Q: What does r2SCAN+SOC give for MgZrN2 (I41/amd, #141) (remark: The undoped crystal's own electrons and holes change the coefficient by 10 μV/K or more up to 10¹⁸ per cm³ at 900 K, and the second set's often at heavier doping and lower temperature too. Those values hang on the gap, and on giving electrons and holes the same relaxation time. r2SCAN usually makes a gap too narrow. HSE06 gives these bands a gap of 1.57 eV)?
A: The intrinsic Seebeck coefficient along the a axis at 600 K is -449 uV/K, the intrinsic Seebeck coefficient along the a axis at 900 K is -303 uV/K, the intrinsic Seebeck coefficient along the c axis at 600 K is 307 uV/K and the intrinsic Seebeck coefficient along the c axis at 900 K is 233 uV/K.

Task: estimate the r²SCAN result for TiIn2Sn (Pmma, #51).
Answer: V/N 22.8 Å^3/atom

Q: What does r²SCAN give for Y5CoZn4 (P4/mmm, #123)?
A: The product of resistivity and electron mean free path along the least favourable axis is 34.9 ×10⁻¹⁶ Ω m².

Task: estimate the LDA result for Sn4P5N3 (R3, #146) (remark: doubtful: it includes the strain energy of another functional's geometry).
Answer: ΔH_mix relative to SnN2 (Pa-3) and SnP2 (Pa-3) 69.39 meV atom⁻¹

Q: What does optB88-vdW give for GaAl2B2Sb5 (R3m)?
A: The V/N is 25.3 Å^3/atom.

Task: estimate the HSE06 result for K2B2S5 (Aea2).
Answer: calculated VBM–CBM gap 3.77 eV

Q: What does r²SCAN give for the (11-2) face of NaFe2Mo2O8(OH)·H2O (Cm, #8)?
A: The γ_surf is 0.48 J/m^2.

Q: What does r²SCAN give for Cs3NaOs2O9 (P63/mmc, #194)?
A: The average Bader charge of Cs is 0.89 e, the average Bader charge of Na is 0.91 e, the average Bader charge of Os is 2.69 e and the average Bader charge of O is -1.00 e.

Task: estimate the r2SCAN+SOC result for valence-band holes in AgZn2BO4 (I-42m, #121) (remark: The undoped crystal's own electrons and holes change the coefficient by 10 μV/K or more up to 10¹⁹ per cm³ at 900 K, and the second set's often at heavier doping and lower temperature too. Those values hang on the gap, and on giving electrons and holes the same relaxation time. r2SCAN usually makes a gap too narrow. HSE06 gives these bands a gap of 2.09 eV).
Answer: maximum power factor per unit relaxation time (PF/τ) at room temperature 28 ×10¹⁰ W/(m K² s), maximum power factor per unit relaxation time (PF/τ) at 600 K 56 ×10¹⁰ W/(m K² s) and maximum power factor per unit relaxation time (PF/τ) at 900 K 72 ×10¹⁰ W/(m K² s)

Q: What does r2SCAN+U give for MnV2O5 (Cmcm)?
A: The elastic stiffness constant C11 is 271 GPa, the elastic stiffness constant C12 is 144 GPa, the elastic stiffness constant C13 is 109 GPa, the elastic stiffness constant C22 is 279 GPa, the elastic stiffness constant C23 is 93.7 GPa and the elastic stiffness constant C33 is 258 GPa.

Task: estimate the r²SCAN result for Gd3BiO7 (P-1, #2) (temperature: 600 K).
Answer: 50% thermal conductivity accumulation frequency 44 cm^-1 and 90% thermal conductivity accumulation frequency 196 cm^-1

Q: What does r²SCAN give for La4Ge2N (Cmce, #64)?
A: The V/N is 27.7 Å^3/atom.

Q: What does r2SCAN+rVV10 give for Cd2TcBr8 (C2/m, #12)?
A: The ΔE_hull is 22 meV atom⁻¹, the cohesive energy of the solid is 2.73 eV per atom and the calculated density is 4.89 g/cm^3.

Q: What does r²SCAN give for AgAsS (Pnma, #62)?
A: The formation energy per atom is -0.14 eV per atom.

Q: What does r²SCAN give for ErSi2 (Cmcm)?
A: The σ_abs/V for a small spherical nanoparticle in water at λ = 400–700 nm is 16 μm²/μm³ and the σ_abs/V for a small spherical nanoparticle in water at λ = 700–1350 nm is 6.9 μm²/μm³.

Task: estimate the r²SCAN result for 2-MnP4 (P-1) (at 300 K).
Answer: median mean free path of heat carriers 89 nm, median heat-carrier speed 4.4 km s⁻¹ and median phonon scattering time for heat-carrying modes 21 ps

Task: estimate the PBEsol result for ScY2AlN4 (I-4, #82).
Answer: V/N 14.8 Å^3/atom

Q: What does r2SCAN+U give for V3O4F2 (P-1, #2)?
A: The avg. Bader vol. (V) is 7.7 Å^3, the avg. Bader vol. (O) is 12.3 Å^3 and the avg. Bader vol. (F) is 11.4 Å^3.

Task: estimate the HSE06+SOC result for free carriers (electrons) in SrBiO3 (R3, #146).
Answer: S at carrier concentration 1e+18 cm⁻³ and T = 300 K -733 uV/K, S at carrier concentration 1e+19 cm⁻³ and T = 300 K -535 uV/K, S at carrier concentration 1e+20 cm⁻³ and T = 300 K -337 uV/K and S at carrier concentration 1e+21 cm⁻³ and T = 300 K -149 uV/K

Q: What does r2SCAN+U give for Cs(UO2)2(C2O4)2(OH)·H2O (P21/m, #11)?
A: The ΔE_hull is 64 meV atom⁻¹ and the calculated density is 4.06 g/cm^3.

Task: estimate the r²SCAN result for Ca8Au2Bi (C2/m).
Answer: EFG tensor eigenvalue Vzz for Bi 29.5 ×10²¹ V/m², ηQ(Bi) 0.70, unsigned quadrupole coupling constant (QCC) of Bi 301 MHz and highest NQR transition frequency for Bi 48.2 MHz

Q: What does r2SCAN+rVV10 give for Pnma CaTiO3(001) on Fm-3m K2Se(110)?
A: The work of separation is 0.764 J/m^2, the shortest interatomic distance across the interface is 2.69 Å and the interface dipole potential step ΔV is 1.18 eV.

Q: What does HSE06 give for Ca3SnPb2Te6 (C2/m, #12)?
A: The calculated density is 5.907 g/cm^3, the mean nearest-neighbor separation is 3.195 Å, the unit-cell edge length a is 14.38 Å, the cell length b is 6.426 Å, the c is 9.099 Å and the ∠(a, c) of the conventional cell is 108.4 degrees.

Q: What does HSE06 give for Cu2ZnHfS4 (I-42m, #121)?
A: The ε_inf is 6.41, the refractive index is 2.53, the Δn is 0.043, the reflectivity below the band gap is 0.188 and the electronic polarizability αe is 24.2 Å³ per formula unit.